Simulation summary

Q: What does DFT-r2SCAN give for Ca2Au5Ge3 (Ibam, orthorhombic)?
A: The hull distance is 42 meV atom⁻¹, the cohesive energy is 3.76 eV per atom, the Fermi-level density of states is 0.34 per eV per atom, the bare Sommerfeld coefficient is 8.1 mJ/(mol K²), the ρ is 10.32 g cm⁻³ and the spin-orbit-corrected formation energy per atom is -0.481 eV per atom.

Task: estimate the DFT-r2SCAN result for Co3GaSn5 (C2/m, monoclinic).
Answer: hull distance 123 meV atom⁻¹, cohesive energy 3.62 eV per atom, Fermi-level density of states 0.23 per eV per atom, bare Sommerfeld coefficient 4.86 mJ/(mol K²), ρ 7.53 g cm⁻³ and spin-orbit-corrected formation energy per atom 0.082 eV per atom

Task: estimate the PBEsol+DMFT result for ordered Ta1.5Nb1.5Pt (R32, rhombohedral).
Answer: coefficient of the T-linear term in the electronic heat capacity 13.060 mJ/(mol K²)

Task: estimate the PET-OMAD-S (machine-learned potential) result for La3YP4 (Pm-3m, cubic).
Answer: mean linear thermal expansivity at 300 K 7.018 ppm/K, Grüneisen constant γ at 300 K 1.154, molar heat capacity at constant pressure and 300 K 191.68 J/(mol K) and S_298.15 291.92 J/(mol K)